Computed values

[r²SCAN+rVV10] I41md NbAs(001) on P4/mmm BaNb4O6(001): contact potential = 1.25 eV
[r2SCAN] TiVSi4 [F222]: bulk modulus = 166 GPa
[r2SCAN] HfZrCu [No. 63]: field gradient Vzz (Hf) = 1.43 ×10²¹ V/m², field gradient's asymmetry (Hf) = 0.99, quadrupole coupling size (Hf) = 116 MHz, highest NQR line (Hf) = 22.3 MHz, field gradient Vzz (Zr) = -0.83 ×10²¹ V/m², field gradient's asymmetry (Zr) = 0.81
[r2SCAN] LiBaGdS3 [C2/m]: volume = 24.7 Å³ per atom
[r²SCAN+U] Dy2NiMnO6 [P21/c]: shear modulus = 94 GPa, Young's modulus = 243 GPa
[r²SCAN+rVV10] C17H18N2O2 [No. 2]: energy above hull = 191 meV/atom, cohesive energy = 4.95 eV/atom, density = 1.36 g/cm³
[r²SCAN+rVV10] SrCa2Se3 [No. 164]: energy above hull = 9 meV/atom, cohesive energy = 4.76 eV/atom, density = 4.11 g/cm³
[r²SCAN+U] NiVO4 [No. 74]: elastic constant (C11) = 365 GPa, elastic constant (C12) = 170 GPa, elastic constant (C13) = 48.2 GPa, elastic constant (C22) = 436 GPa, elastic constant (C23) = 50.1 GPa, elastic constant (C33) = 181 GPa
[r2SCAN] Ho2Au5F21 [P-1] (remark: 4f levels left out): energy above hull = 0.0 meV/atom, density = 6.88 g/cm³, formation energy with spin-orbit coupling = -2.149 eV/atom
[r2SCAN] Gd2CuO4(111) surface [No. 64], outermost layer half a plane of O, subsurface 2 Gd, from the bulk band edges: surface ionization energy = 4.76 eV
[r²SCAN+rVV10] C2H2F3KO4S [P21/c]: exfoliation energy without relaxing the layer = 10.3 meV/Å², layer spacing in the crystal = 11.04 Å, shortest contact between layers = 2.53 Å
[r²SCAN+rVV10] amorphous Al70Si30 oxynitride with 25% N (remark: a learned potential made the glass): density = 2.99 g/cm³
[r2SCAN] B8 AlP: states at the Fermi level = 0.096 per eV per atom
[PET-OMAD-S (machine-learned potential)] Hf3Ti3CoSeS [No. 174], +0.8% isotropic strain within the (0001) plane: volume = 16.1 Å³ per atom
[r²SCAN+rVV10] P-6m2 NbN(10-12) on P-43m Cu3TaTe4(100): shortest distance across = 2.74 Å, interface dipole = -0.264 eV
[r2SCAN] Sc2Co [No. 140]: resistivity times mean free path along worst axis = 46.5 ×10⁻¹⁶ Ω m²